## delta-GaSe (P63mc), electrons
r2SCAN with spin–orbit coupling results
Seebeck coefficient (1e+18 cm⁻³ doping, 600 K): -616 μV K⁻¹
Seebeck coefficient (1e+19 cm⁻³ doping, 600 K): -420 μV K⁻¹
Seebeck coefficient (1e+20 cm⁻³ doping, 600 K): -237 μV K⁻¹
Seebeck coefficient (1e+21 cm⁻³ doping, 600 K): -93 μV K⁻¹

## rhombohedral CdK4As2 (R-3m), hole carriers
HSE06 with spin–orbit coupling results
Seebeck coefficient (1e+18 cm⁻³ doping, 600 K): 785 μV K⁻¹
Seebeck coefficient (1e+19 cm⁻³ doping, 600 K): 586 μV K⁻¹
Seebeck coefficient (1e+20 cm⁻³ doping, 600 K): 388 μV K⁻¹
Seebeck coefficient (1e+21 cm⁻³ doping, 600 K): 187 μV K⁻¹

## tetragonal Sn3O4 (P42/mbc), hole carriers
r2SCAN with spin–orbit coupling results
Seebeck coefficient (1e+18 cm⁻³ doping, 600 K): 721 μV K⁻¹
Seebeck coefficient (1e+19 cm⁻³ doping, 600 K): 523 μV K⁻¹
Seebeck coefficient (1e+20 cm⁻³ doping, 600 K): 326 μV K⁻¹
Seebeck coefficient (1e+21 cm⁻³ doping, 600 K): 139 μV K⁻¹

## trigonal MoW2S6 (P3m1), n-type carriers
r2SCAN with spin–orbit coupling results
remark: The undoped crystal's own electrons and holes change the coefficient by 10 μV/K or more up to 10¹⁸ per cm³ at 900 K, and the second set's often at heavier doping and lower temperature too. Those values hang on the gap, and on giving electrons and holes the same relaxation time. r2SCAN usually makes a gap too narrow. HSE06 gives these bands a gap of 1.35 eV
Seebeck coefficient (1e+18 cm⁻³ doping, 600 K): -627 μV K⁻¹
Seebeck coefficient (1e+19 cm⁻³ doping, 600 K): -430 μV K⁻¹
Seebeck coefficient (1e+20 cm⁻³ doping, 600 K): -244 μV K⁻¹
Seebeck coefficient (1e+21 cm⁻³ doping, 600 K): -108 μV K⁻¹

## triclinic VPb2O2F5 (P-1), hole carriers
r2SCAN with spin–orbit coupling results
Seebeck coefficient (1e+18 cm⁻³ doping, 600 K): 727 μV K⁻¹
Seebeck coefficient (1e+19 cm⁻³ doping, 600 K): 528 μV K⁻¹
Seebeck coefficient (1e+20 cm⁻³ doping, 600 K): 331 μV K⁻¹
Seebeck coefficient (1e+21 cm⁻³ doping, 600 K): 138 μV K⁻¹

## beta-PbF2, hole carriers
HSE06 with spin–orbit coupling results
Seebeck coefficient (1e+18 cm⁻³ doping, 600 K): 902 μV K⁻¹
Seebeck coefficient (1e+19 cm⁻³ doping, 600 K): 704 μV K⁻¹
Seebeck coefficient (1e+20 cm⁻³ doping, 600 K): 506 μV K⁻¹
Seebeck coefficient (1e+21 cm⁻³ doping, 600 K): 307 μV K⁻¹

## Ga7AlO12 (P-1), electrons
r2SCAN with spin–orbit coupling results
Seebeck coefficient (1e+18 cm⁻³ doping, 600 K): -422 μV K⁻¹
Seebeck coefficient (1e+19 cm⁻³ doping, 600 K): -230 μV K⁻¹
Seebeck coefficient (1e+20 cm⁻³ doping, 600 K): -79 μV K⁻¹

## monoclinic KBPO4F (Cc), hole carriers
r2SCAN with spin–orbit coupling results
remark: The holes are so heavy that they may hop rather than move in bands, which the calculation assumes
Seebeck coefficient (1e+18 cm⁻³ doping, 600 K): 864 μV K⁻¹
Seebeck coefficient (1e+19 cm⁻³ doping, 600 K): 666 μV K⁻¹
Seebeck coefficient (1e+20 cm⁻³ doping, 600 K): 467 μV K⁻¹
Seebeck coefficient (1e+21 cm⁻³ doping, 600 K): 267 μV K⁻¹

## hexagonal BiRb3, n-type carriers
r2SCAN with spin–orbit coupling results
remark: The undoped crystal's own electrons and holes change the coefficient by 10 μV/K or more up to 10¹⁸ per cm³ at 300 K, up to 10¹⁹ at 600 K and up to 10¹⁹ at 900 K, and the second set's often at heavier doping and lower temperature too. Those values hang on the overlap, and on giving electrons and holes the same relaxation time. r2SCAN can close a real gap. HSE06 gives these bands no gap
Seebeck coefficient (1e+18 cm⁻³ doping, 600 K): -70 μV K⁻¹
Seebeck coefficient (1e+19 cm⁻³ doping, 600 K): -71 μV K⁻¹
Seebeck coefficient (1e+20 cm⁻³ doping, 600 K): -51 μV K⁻¹

## BaCO3 (R3m), holes
HSE06 with spin–orbit coupling results
Seebeck coefficient (1e+18 cm⁻³ doping, 600 K): 738 μV K⁻¹
Seebeck coefficient (1e+19 cm⁻³ doping, 600 K): 540 μV K⁻¹
Seebeck coefficient (1e+20 cm⁻³ doping, 600 K): 344 μV K⁻¹
Seebeck coefficient (1e+21 cm⁻³ doping, 600 K): 162 μV K⁻¹

## orthorhombic PdTiSi (Pnma), hole carriers
r2SCAN with spin–orbit coupling results
remark: The undoped crystal's own electrons and holes change the coefficient by 10 μV/K or more up to 10²¹ per cm³ at 300 K, up to 10²¹ at 600 K and up to 10²¹ at 900 K, and the second set's often at heavier doping and lower temperature too. Those values hang on the overlap, and on giving electrons and holes the same relaxation time. HSE06 gives these bands no gap
Seebeck coefficient (1e+18 cm⁻³ doping, 600 K): 23 μV K⁻¹
Seebeck coefficient (1e+19 cm⁻³ doping, 600 K): 24 μV K⁻¹
Seebeck coefficient (1e+20 cm⁻³ doping, 600 K): 32 μV K⁻¹
Seebeck coefficient (1e+21 cm⁻³ doping, 600 K): 65 μV K⁻¹

## tetragonal GaSr2BaO4F (I4/mcm), n-type carriers
r2SCAN with spin–orbit coupling results
Seebeck coefficient (1e+18 cm⁻³ doping, 600 K): -469 μV K⁻¹
Seebeck coefficient (1e+19 cm⁻³ doping, 600 K): -274 μV K⁻¹
Seebeck coefficient (1e+20 cm⁻³ doping, 600 K): -108 μV K⁻¹